Computed values

Crystal; Symmetry; Functional; Result
Ca₆HfO₈; Fm3̄m; r2SCAN; "average Bader volume per Ca atom 11.9 Å^3; average Bader volume per Hf atom 9.8 Å^3; average Bader volume per O atom 16.7 Å^3"
Nb11W; Immm; r2SCAN; "average Bader volume per Nb atom 17.5 Å^3; average Bader volume per W atom 21.3 Å^3"
Pt6CuGa; Fm-3m; r2SCAN; "average Bader volume per Pt atom 16.2 Å^3; average Bader volume per Cu atom 10.0 Å^3; average Bader volume per Ga atom 10.1 Å^3"
Ca₁₂As₆N; R3̄; r2SCAN+rVV10; "average Bader volume per Ca atom 16.8 Å^3; average Bader volume per As atom 50.9 Å^3; average Bader volume per N atom 28.6 Å^3"
C₁₅H₁₃F₂NO₄; P1̄; r2SCAN+rVV10; "average Bader volume per C atom 8.5 Å^3; average Bader volume per H atom 6.2 Å^3; average Bader volume per O atom 15.3 Å^3; average Bader volume per N atom 15.4 Å^3; average Bader volume per F atom 15.2 Å^3"
Zr2NbGe; P4/mmm; r2SCAN; "average Bader volume per Zr atom 16.2 Å^3; average Bader volume per Nb atom 22.1 Å^3; average Bader volume per Ge atom 22.8 Å^3"
HfPt₆Sn; P4/mmm; r2SCAN; "average Bader volume per Hf atom 11.2 Å^3; average Bader volume per Pt atom 17.4 Å^3; average Bader volume per Sn atom 13.9 Å^3"
Li₇IrO₆; R3; r2SCAN; "average Bader volume per Li atom 2.9 Å^3; average Bader volume per Ir atom 11.5 Å^3; average Bader volume per O atom 15.5 Å^3"
Rb₂CaSnO₄; I4̄; r2SCAN; "average Bader volume per Rb atom 26.9 Å^3; average Bader volume per Ca atom 13.8 Å^3; average Bader volume per Sn atom 14.4 Å^3; average Bader volume per O atom 20.3 Å^3"
FeNiP₆; C2/m; r2SCAN; "average Bader volume per Fe atom 10.1 Å^3; average Bader volume per Ni atom 10.7 Å^3; average Bader volume per P atom 15.8 Å^3"
TlBi₅S₈; Cm; r2SCAN+rVV10; "average Bader volume per Tl atom 36.8 Å^3; average Bader volume per Bi atom 22.0 Å^3; average Bader volume per S atom 31.1 Å^3"
LiCoPO4; Pnma; r2SCAN+U; "average Bader volume per Li atom 3.1 Å^3; average Bader volume per Co atom 9.6 Å^3; average Bader volume per P atom 2.8 Å^3; average Bader volume per O atom 13.9 Å^3"